Calculated properties

bcc gold, Al at a substitutional site, 1 in 32
functional: HSE06 hybrid DFT
D(E) averaged from about 0.4 eV below to about 0.4 eV above EF: 0.246 states/eV per atom

LiSbO3 (Pnna), at 300 K
functional: r2SCAN meta-GGA
wavenumber below which modes carry 50% of the heat in a polycrystal with 100 nm grains: 81 cm⁻¹
wavenumber below which modes carry 90% of the heat in a polycrystal with 100 nm grains: 267 cm⁻¹

SrCa2Zn9 (C2/m), Hg-for-Zn substitution (site 3 of 3), 1 in 27
functional: HISS
D(E) averaged from about 0.4 eV below to about 0.4 eV above EF: 0.332 states/eV per atom

Rh2Pt8Zn (C2/m)
functional: r2SCAN meta-GGA
elastic stiffness constant C44: 103 GPa
elastic stiffness constant C55: 64.6 GPa
elastic stiffness constant C66: 107 GPa
elastic stiffness constant C15: -9.9 GPa
elastic stiffness constant C25: 1.1 GPa
elastic stiffness constant C35: 7.5 GPa

amorphous As18Ge15Se67
functional: r²SCAN+rVV10
remark: a learned potential made the glass
ρ: 4.29 g/cc

Na2TlHgCl6 (R3)
functional: r²SCAN+rVV10
total magnetic moment per atom: 0.0 μB per atom

HfZrO4 (hafnium zirconate) (Pc), complex formed by a Si-for-Hf substitution and a Si-for-Hf substitution, an ordered alloy
functional: HSE06 hybrid DFT
remark: some electrons of Si_Hf–Si_Hf(-2) may be the host's own; shallow levels aren't counted
lower limit of the stable charge-state range: -2 e

CsPbBr3 (cesium lead tribromide) (P4/mbm)
functional: HSE06 + SOC
ratio of electrical conductivity to relaxation time at 900 K without doping: 0.00054 ×10¹⁸ per Ω m s

BaPdTlPb (Cmc21)
functional: r2SCAN meta-GGA
EFG Vzz (Ba): -7.55 ×10²¹ V/m²
η of the EFG at Ba: 0.98
magnitude of the Ba quadrupole coupling constant: 43.1 MHz
highest-frequency Ba NQR line: 24.7 MHz
EFG Vzz (Pd): 5.73 ×10²¹ V/m²
η of the EFG at Pd: 0.29

ErPtSb (F-43m)
functional: r2SCAN meta-GGA
remark: signs depend on the cell's orientation
piezoelectric constant d14: 6.1 pC/N

InGaZnO4 (indium gallium zinc oxide) (P2/m), complex formed by the Zn vacancy and a Li-for-Zn substitution, an ordered alloy
functional: HSE06 hybrid DFT
remark: the host may rearrange around Li_Zn–v_Zn(0)
transition level ε(2-/0) measured from the VBM: 1.63 eV
transition level ε(2-/0) measured down from the CBM: 1.35 eV

AuIn5 (C2/m)
functional: r2SCAN meta-GGA
DOS at EF with SOC: 0.43 per eV per atom